Calculated properties

| formula | symmetry | system | method | remark | result | measured |
|---|---|---|---|---|---|---|
| γ′-Fe3NPd(111) | - | outermost layer half a plane of N, subsurface Fe3Pd | DFT (r2SCAN) | - | local magnetic moment of the topmost Fe atoms 2.84 μ_B; local magnetic moment of the topmost Pd atoms 0.41 μ_B | - |
| body-centered cubic K | - | r²SCAN-relaxed geometry | RPA | - | B0 4 GPa | bulk modulus 3.33 GPa (cubic, 298 K) |
| Hg3K6ORb2 | C2/m | - | DFT (r2SCAN) | - | O 2p orbital occupancy per atom 5.4; centre of gravity of the occupied O 2p states with respect to the Fermi energy -2.02 eV | - |
| GeO6TeTl2 | R3 | - | r²SCAN+rVV10 | - | avg. Bader charge (Tl) 0.76 e; avg. Bader charge (Ge) 2.53 e; avg. Bader charge (Te) 3.40 e; avg. Bader charge (O) -1.24 e | - |
| hexagonal Mn3Sn | - | neutral manganese vacancy defect (v_Mn), in the manganese-rich limit | DFT (r2SCAN) | - | formation energy without structural relaxation 0.69 eV; Δμ_tot 3.3 μ_B | - |
| As2Br2Cs5 | Cmce | - | hybrid DFT (HSE06) | - | maximum magnitude of the atomic-sphere moment μ(As) 0.14 μ_B | - |
| BaO12Pu3Rb2 | P-1 | - | r²SCAN+U | - | first-neighbor distance r(Pu–O) 1.80 Å; first-neighbor distance r(Rb–O) 2.86 Å; first-neighbor distance r(Ba–O) 2.91 Å | - |
| 3R-MoSSe | R3m | molybdenum vacancy defect (v_Mo), defect formation energy minimized over growth conditions | r²SCAN+rVV10 with HSE06 band edges | further charges may be stable | formation energy in the -4 charge state with the Fermi level at the valence band maximum 8.02 eV | - |
| Ta6Ti2W | P-3m1 | - | DFT (r2SCAN) | - | hyperbolic bandwidth 0.00 eV; mean imaginary part of the interband dielectric function from 800 to 2500 nm 57 | - |
| CsGdTe3Zn | Cmcm | - | r²SCAN+rVV10 | - | modulus of rigidity 14.0 GPa; elastic modulus 34.8 GPa; transverse contraction ratio 0.24; ρ 5.68 g/cm3; bulk modulus (K) 21.0 GPa; universal elastic anisotropy index 1.3 | density 5.679 g/cm³ (orthorhombic, 153 K, calculated from X-ray cell) |
| CoMnP2O7 | P1 | - | r²SCAN+U and HSE06 | - | band center of the strongest IR absorption 1068 cm^-1; absolute infrared intensity of the most intense band 1613 km/mol; total infrared intensity 8650 km/mol; highest polar LO phonon frequency 1219 cm^-1 | - |
| Ba2BiSbO5 | P21 | - | DFT (PBEsol) | - | E_form -2.0 eV/atom | - |